Calculated properties

Crystal, Symmetry, Theory, Result
SrSn2O3, P21/c, r2SCAN, unit cell volume 502.8 Å³; number of formula units Z 4
KCoSe₂, R3m, mBEEF, unit cell volume (hexagonal axes) 257.4 Å³; number of formula units Z 3
La2Cu, P-3m1, PET-OMat-S (machine-learned potential), unit cell volume (Z = 1) 91.23 Å³
Pb₂MgSe₂Te, Immm, SevenNet-0 (machine-learned potential), unit cell volume 340.3 Å³; number of atoms in the cell 12; volume per atom 28.36 Å³